First-principles data

formula  symmetry  system  method  result
monoclinic Y₄BiPSe₂  P2/m  -  r2SCAN+rVV10  interband contribution to ε_2 at 3 eV 7.6; interband contribution to ε_2 at 5 eV 7.9
monoclinic C₂HO₂Br₃  C2/c  -  r2SCAN+rVV10  V_zz(H) 2.53 ×10²¹ V/m²; (V_xx − V_yy)/V_zz at the H site 0.14; modulus of the hydrogen nuclear quadrupole coupling e²Qq/h 0.175 MHz; highest nuclear quadrupole resonance frequency of hydrogen 0.137 MHz
tetragonal LuMgFe₄Si₄  P4/mmm  double counting: fixed, bands: pbesol, kelvin: 600  PBEsol+DMFT at 600 K with a fixed double counting  magnetic-ion share of the DMFT DOS at the gap edge where that share is smaller (0 if gapless or if a wide band sets the gap) 0.00 %
Ba2La2NiTe2O12  R-3  (10-17) surface, ending in half a plane of O over O  r2SCAN+U  E_surf 1.0 J/m^2
orthorhombic ScHfGe₂  Amm2  -  r2SCAN meta-GGA  occupation n_3d per Sc atom 2.0; occupied Sc 3d band centre relative to E_F -2.05 eV; occupation n_5d per Hf atom 3.2; occupied Hf 5d band centre relative to E_F -2.56 eV; occupation n_4s per Ge atom 1.3; occupied Ge 4s band centre relative to E_F -9.37 eV
monoclinic BaSrYWO₆  P2  -  HSE06 hybrid DFT  calculated lowest direct bandgap 1.03 eV
MgZnAl  Imma  -  r2SCAN meta-GGA  CIELAB lightness L* 92; color coordinate a* 1; yellowness (b*) -1; chroma (C*_ab) 2
tetragonal TaVRh  P4mm  -  r2SCAN meta-GGA  worst-axis ρ_0λ 55.9 ×10⁻¹⁶ Ω m²